First-principles data

VNi₅ in Cmmm was studied in N12, where its conventional cell volume equals 127.9 Å³ and its number of atoms in the cell equals 12.

Pd₂IrTe₆ in P3̄1m was studied in r2SCAN+rVV10, where its volume of the unit cell equals 220.0 Å³ and its number of formula units Z equals 1.

KGaTi2O6 in C2/c was studied in r2SCAN, where its conventional cell volume (40 atoms) equals 604.8 Å³.

CsCrS₂ in R3̄m was studied in MACE-MPA-0 (machine-learned potential), where its cell volume V (hexagonal axes, Z = 3) equals 274.9 Å³ and its volume per atom equals 22.91 Å³.